DFT results

orthorhombic GaAl4PSb4 (Imm2, no. 44) was studied in PBEsol (remark: without LO-TO splitting), where its maximum zone-center phonon frequency (no LO-TO splitting) equals 410 cm-1.
orthorhombic Rb3AuPb4 (Pmmn, no. 59) was studied in r2SCAN, where its Bader volume averaged over Rb sites equals 33.8 Å3, its Bader volume averaged over Au sites equals 35.0 Å3 and its Bader volume averaged over Pb sites equals 48.6 Å3.
Within r2SCAN with spin–orbit coupling, trigonal LiAc3Co2O9 (P-3m1, no. 164) is found to have a MAE density of 0.034 MJ/m³ and a MCA energy of 0.019 meV per magnetic atom.
orthorhombic niobium oxyphosphate (NbO(PO4)) (Pna21, no. 33) was studied in r2SCAN, where its static dielectric constant κ equals 28.7.